Computed values

We ran MACE-MPA-0+D3(BJ) (machine-learned potential) on orthorhombic strontium scandium hafnium oxide SrSc2HfO6 [Imm2] and found that its cell volume is 254.5 Å³ and its number of formula units Z is 2.
We ran DFT-r2SCAN on Mn2FeGa7N10 [P-4m2] and found that its cell volume (Z = 1) is 225.6 Å³.
When cubic magnesium scandium oxide MgSc2O4 [Fd-3m] is calculated with DFT-r2SCAN, the cell volume (56 atoms) is 669.2 Å³.
When MnF2 [Fd-3m] is calculated with r²SCAN+U, the cell volume is 779.5 Å³ and the number of formula units Z is 8.
When TiNb2Ru4Al [R-3m] is calculated with DFT-HSE06, the cell volume (hexagonal axes, 24 atoms) is 350.6 Å³.
We ran r²SCAN+U on rhombohedral Ge2MgMnO6 [R3] and found that its cell volume (hexagonal axes, Z = 3) is 302.7 Å³.
When tetragonal AlC2Hf2InSc4 [I4/mmm] is calculated with SCAN+rVV10, the cell volume (20 atoms) is 358.6 Å³.
We ran DFT-PBEsol on orthorhombic WMo2 intermetallic [Fmmm] and found that its cell volume is 185.9 Å³, its number of formula units Z is 4 and its volume per atom is 15.49 Å³.
We ran DFT (LDA) on tetragonal Cr2NiZn intermetallic [P4/mmm] and found that its cell volume is 44.35 Å³ and its number of formula units Z is 1.
We ran DFT-r2SCAN on tetragonal calcium yttrium copper oxide Ca3Y2Cu5O10 [P4/mmm] and found that its cell volume (Z = 1) is 236.2 Å³ and its volume per atom is 11.81 Å³.
When cubic TaRhCu4 intermetallic [F-43m] is calculated with SevenNet-l3i5 (machine-learned potential), the cell volume (24 atoms) is 306.6 Å³.
When Fe2B2O5 [P-1] is calculated with BEEF-vdW, the cell volume (Z = 2) is 189.5 Å³.